Mg2OS (space group I-42d) | DFT-r2SCAN | cell volume V: 260.7 Å³ | number of formula units Z: 4
CuCdF4 (space group I4/mcm) | DFT-r2SCAN | volume of the conventional unit cell: 292.1 Å³ | number of atoms in the cell: 24 | volume per atom: 12.17 Å³
YZr<sub>3</sub>Zn<sub>4</sub> (space group R-3m) | DFT-r2SCAN | volume of the conventional unit cell (hexagonal axes, Z = 3): 462.7 Å³ | volume per atom: 19.28 Å³
BaSn<sub>2</sub>S<sub>5</sub> (space group Pccn) | DFT (LDA) | unit cell volume (32 atoms): 764.5 Å³
Ni2Al3 (space group I4/mmm) | PET-OMat-S (machine-learned potential) | volume of the unit cell (10 atoms): 127.7 Å³ | volume per atom: 12.77 Å³
Sb2SeS2 (space group P21/m) | DFT-PBEsol | unit cell volume: 252.2 Å³ | number of atoms in the cell: 10 | volume per atom: 25.22 Å³
Cu<sub>6</sub>GaPb (space group Pmm2) | DFT-PBEsol | cell volume V (8 atoms): 108.6 Å³
TaRuC (space group P-62m) | PET-OMAD-S (machine-learned potential) | volume of the unit cell: 104.1 Å³ | number of atoms in the cell: 9 | volume per atom: 11.57 Å³
CuTeF<sub>6</sub> (space group Fm-3m) | DFT-PBEsol | volume of the unit cell (32 atoms): 536.8 Å³
Mg<sub>2</sub>TiSnO<sub>6</sub> (space group R3) | DFT-PBEsol | volume of the conventional unit cell (hexagonal axes, Z = 3): 323.3 Å³
NaGeP (space group P3m1) | PET-OMat-S+D3(BJ) (machine-learned potential) | unit cell volume: 63.28 Å³ | number of atoms in the cell: 3
Ba<sub>5</sub>Au<sub>2</sub>O<sub>8</sub> (space group I4/mmm) | WC | unit cell volume: 517.6 Å³ | number of atoms in the cell: 30 | volume per atom: 17.25 Å³
AlGa<sub>4</sub>N<sub>3</sub>As<sub>2</sub> (space group P1) | DFT-r2SCAN | unit-cell volume (Z = 1): 149.5 Å³ | volume per atom: 14.95 Å³
Ta<sub>3</sub>SiGe<sub>5</sub> (space group C2) | DFT-PBEsol | unit cell volume: 280.3 Å³ | number of formula units Z: 2 | volume per atom: 15.57 Å³
KCsLiVTe4 (space group I-4) | DFT-r2SCAN | unit cell volume (Z = 2): 631.4 Å³ | volume per atom: 39.46 Å³
Rb<sub>3</sub>Cr<sub>3</sub>Se<sub>2</sub>S<sub>4</sub> (space group P1) | HISS | unit cell volume (Z = 1): 270.3 Å³